DFT results

Crystal	Space group	System	Method	Cubic forces at classical thermal displacements percent of harmonic	Four phonon percent of heat carrying phonons scattering	Tunnelling percent of conductivity
orthorhombic Ca2MoO4	Pbca	at 600 kelvin	r2SCAN+U	23	9	26